DFT results

As₃Ga₄P (P-43m) | r2SCAN | bulk modulus: 76 GPa
FrNiGaF6 (Imma) | r2SCAN+U | field gradient Vzz (Ga): 4.57 ×10²¹ V/m² | field gradient's asymmetry (Ga): 0.01 | quadrupole coupling size (Ga): 18.9 MHz | highest NQR line (Ga): 9.45 MHz
O₃SeSr (Pnma), (100) facet, t_film = 12.5 Å | HSE06 | surface electron affinity: 1.25 eV
YCo9Si4 (I4/mcm) | r2SCAN | site moments (Y): -0.06 μB | site moments (Si): -0.05 μB
IrS2Br (R-3m) | r2SCAN | formation energy: -0.34 eV/atom
Ni(C₂H₈N₂)(C₂O₄) (C2/m) | r2SCAN+rVV10 | vibrational free energy (50 K): 208 meV/atom | vibrational free energy (100 K): 207 meV/atom | vibrational free energy (200 K): 202 meV/atom | vibrational free energy (298 K): 193 meV/atom | vibrational free energy (600 K): 145 meV/atom | vibrational free energy (1000 K): 45 meV/atom
CrMnB3 (Cmcm) | r2SCAN | states at the Fermi level per eV per atom of its element (Cr 3d): 0.89 | states at the Fermi level per eV per atom of its element (Mn 3d): 0.58 | states at the Fermi level per eV per atom of its element (B 2p): 0.071
beta-O₂Sb, substitutional carbon on the oxygen site (C_O), 8f position, fractional coordinates 0.19, 0.45, 0.68, synthesis conditions most favouring the defect | r2SCAN with HSE06 band edges | formation energy with Fermi level at valence band top (charge -2): 9.36 eV
As₂SnZn (P-4m2) | HSE06 with spin–orbit coupling | undoped conductivity over relaxation time (a, 300 K): 0.00018 ×10¹⁸ per Ω m s | undoped conductivity over relaxation time (a, 600 K): 0.038 ×10¹⁸ per Ω m s | undoped conductivity over relaxation time (a, 900 K): 0.33 ×10¹⁸ per Ω m s | undoped conductivity over relaxation time (c, 300 K): 0.00010 ×10¹⁸ per Ω m s | undoped conductivity over relaxation time (c, 600 K): 0.025 ×10¹⁸ per Ω m s | undoped conductivity over relaxation time (c, 900 K): 0.23 ×10¹⁸ per Ω m s
NiO₆Sr₂Te (Fm-3m) | r2SCAN | Neel temperature: 45 K | mean field temperature: 103 K | Curie Weiss temperature: -260 K | magnon bandwidth: 51 meV | fastest magnon speed: 30 km/s | slowest magnon speed: 8.7 km/s; vs observed: NiO6Sr2Te (monoclinic double perovskite, C2/m): Néel temperature = 35 K (powder); NiO6Sr2Te (phase not stated): Curie-Weiss temperature = -210 K (nanostructure, nanocrystalline sample, magnetic susceptibility)
Cu3Zn2Si (P63/mmc) | r2SCAN | mean Bader charge (Cu): -0.24 e | mean Bader charge (Zn): 0.40 e | mean Bader charge (Si): -0.09 e
La₄Sc (I4/mmm), (101) facet, t_film = 10.7 Å | HSE06 (remark: doubtful: it includes the strain energy of another functional's geometry) | surface energy: 0.92 J/m2